{"formula": "PmNi3Ge2", "sg": "P6/mmm", "xc": "r2SCAN meta-GGA", "volume [Å³ per atom]": 15.2}
{"formula": "H2PoCl6", "sg": "C2/c", "xc": "r2SCAN+rVV10", "volume [Å³ per atom]": 24.5}
{"formula": "SrCaZr2N4", "sg": "Imma", "xc": "LDA (VWN)", "density of states within about 0.4 eV of the Fermi level [states/eV per atom]": 0.197}
{"formula": "zinc blende magnesium telluride", "case": "-0.5% isotropic strain within the (110) plane", "xc": "HSE06@PBE", "calculated band gap [eV]": 3.24, "measured": "unstrained MgTe (zincblende, F-43m): band gap = 3.4 eV (direct, low temperature)"}
{"formula": "WS2 monolayer in contact with Cu3Au (111)", "xc": "r2SCAN+rVV10", "unrelaxed work of separation [J/m²]": 0.817, "spacing [Å]": 2.437, "work function of the contact [eV]": 4.738, "change of vacuum level on adding the sheet [eV]": -0.234}
{"formula": "Fe3Se", "sg": "Cmcm", "xc": "r2SCAN meta-GGA", "volume [Å³ per atom]": 14.1}
{"formula": "Hf3Fe2Ag", "sg": "P4/mmm", "xc": "r2SCAN meta-GGA", "electrons per atom (filled shells, Hf 5d)": 3.1, "band centre from the Fermi level (filled shells, Hf 5d) [eV]": -2.26, "electrons per atom (filled shells, Fe 3d)": 6.9, "band centre from the Fermi level (filled shells, Fe 3d) [eV]": -1.73, "electrons per atom (filled shells, Ag 4d)": 9.7, "band centre from the Fermi level (filled shells, Ag 4d) [eV]": -5.49}
{"formula": "BaIn2Sn", "sg": "P21/m", "xc": "r2SCAN meta-GGA", "reflectance (450 nm) [%]": 56, "reflectance (550 nm) [%]": 54, "reflectance (633 nm) [%]": 54, "reflectance (650 nm) [%]": 54}
{"formula": "BaTi11O20", "sg": "P-1", "xc": "r2SCAN+U", "shear modulus [GPa]": 80.4, "Young's modulus [GPa]": 206, "Poisson ratio": 0.28, "density [g/cm³]": 4.53, "hydrostatic bulk modulus [GPa]": 156, "universal anisotropy index": 0.18}
{"formula": "Ag3Cu7", "sg": "C2/m", "xc": "r2SCAN meta-GGA", "volume [Å³ per atom]": 13.3}
{"formula": "ZrNi2Be3", "sg": "P6/mmm", "xc": "r2SCAN+rVV10", "remark": "the magnetic order is undecided", "largest atomic moment [μB]": 0.08, "magnetisation [T]": 0.06, "size of the spin polarisation at Fermi level [%]": 17, "lead of parallel spins over the best other order [meV per magnetic atom]": 2}
{"formula": "BaLaFe2O6", "sg": "Fm-3m", "xc": "r2SCAN+U", "field gradient Vzz (Ba) [×10²¹ V/m²]": 0.26, "field gradient's asymmetry (Ba)": 0.00, "quadrupole coupling size (Ba) [MHz]": 1.50, "highest NQR line (Ba) [MHz]": 0.748, "field gradient Vzz (La) [×10²¹ V/m²]": 0.13, "field gradient's asymmetry (La)": 0.00}
{"formula": "LaYbS3", "sg": "Cmcm", "xc": "r2SCAN meta-GGA", "mean Bader basin volume (La) [Å³]": 20.7, "mean Bader basin volume (Yb) [Å³]": 14.3, "mean Bader basin volume (S) [Å³]": 28.2}
{"formula": "FeZr2S4", "sg": "Cm", "xc": "r2SCAN meta-GGA", "hole mass (at 18° from the normal to the bc plane) [m_e]": 0.48, "hole mass (at 18° from c) [m_e]": 1.7, "hole mass (along b) [m_e]": 4.9}
{"formula": "WMoSe3S", "sg": "P-6m2", "case": "at 300 K", "xc": "r2SCAN+rVV10", "median speed (heat carriers along the worst direction) [km/s]": 1.4, "median lifetime (heat carriers along the worst direction) [ps]": 140}
{"formula": "LaInIrO6", "sg": "P-31c", "xc": "r2SCAN meta-GGA", "electron effective mass [electron masses]": 2.40}